Cr7Ge [Pm-3]; DFT-PBEsol; bulk elastic modulus 261 GPa
MnCr2Se4 [C2/m]; DFT-r2SCAN; bulk elastic modulus 62 GPa
La2RhIrB2N2 [P-4m2]; DFT-r2SCAN; bulk elastic modulus 184 GPa
BaRu2Al9 [P6/mmm]; DFT-r2SCAN; bulk elastic modulus 84 GPa
TaNbPd2B2 [Amm2]; DFT-r2SCAN; bulk elastic modulus 249 GPa
Mg2Sc2Au2AgZn [P-4m2]; DFT-PBEsol; bulk elastic modulus 94 GPa
Fe2Ni3 [R-3m]; DFT-r2SCAN; bulk elastic modulus 195 GPa
SrLa4P5 [Immm]; r²SCAN+rVV10; bulk elastic modulus 70 GPa